Calculated properties

formula; symmetry; functional; result
scheelite-type LiBiF4; -; DFT-r2SCAN; "rms displacement along one axis at 0 K (Li) 0.084 Å; rms displacement along one axis at 0 K (Bi) 0.033 Å; rms displacement along one axis at 0 K (F) 0.068 Å"
Ag3PbF7; Cm, monoclinic; r2SCAN shifted to the HSE06 gap; "refractive index at long wavelengths 1.82; electronic permittivity 3.33; refractive index at 589 nm 1.97; birefringence at long wavelengths 0.077; birefringence at 589 nm 0.148; onset of direct absorption at 1 per μm 1.86 eV"
AgBi3; Imm2; r2SCAN+rVV10; resistivity times mean free path along worst axis 19.7 ×10⁻¹⁶ Ω m²
BaSnAs2; I-42d, tetragonal; r2SCAN+rVV10; "electron mass (in the ab plane) 0.38 m_e; electron mass (along c) 0.69 m_e"